Computed values

Q: What does r²SCAN give for TaRuO4 (space group Cmmm, orthorhombic)?
A: The magnetic moment per formula unit is 1.03 μB.

Q: What does r²SCAN give for ThOS (space group P4/nmm)?
A: The M_tot is 0.00 μB per formula unit.

Task: estimate the SOGGA11 result for FeBr4 (space group I-42m, tetragonal) (remark: another spin order may be lower).
Answer: total spin moment per formula unit 4.0 μB

Q: What does r2SCAN+rVV10 give for Rb2Na4O3 (space group P-3m1, trigonal)?
A: The total magnetic moment is 0.00 μB per formula unit.

Task: estimate the r²SCAN result for VRh4Cd4Zn (space group Cmmm, orthorhombic).
Answer: net moment per formula unit 0.00 μB

Task: estimate the AM05 result for Fe2Al3 (space group I4/mmm, tetragonal).
Answer: net magnetisation per formula unit 0.25 μ_B

Task: estimate the r2SCAN+rVV10 result for Cs2ZnInBi2 (space group P3m1, trigonal).
Answer: total magnetic moment 0.00 μB/formula unit

Task: estimate the PBE+U result for Sr3FeSi5O14 (space group P1) (remark: another spin order may be lower).
Answer: M_tot 4.00 μB per formula unit

Task: estimate the r²SCAN result for CdAl4As4Se (space group Imm2).
Answer: total spin moment 0.00 μB per formula unit

Task: estimate the r²SCAN result for ScAl (space group Cmcm, orthorhombic).
Answer: total magnetic moment 0.43 μB per formula unit

Q: What does HSE06 give for Fe3Pt2 (space group P63/mmc, hexagonal) (remark: another spin order may be lower)?
A: The magnetic moment is 11.25 μB per formula unit.

Task: estimate the SCAN result for antiperovskite Mn3AlN (space group Pm-3m) (remark: other calculations of this phase find no net moment).
Answer: net moment 9.27 μB/formula unit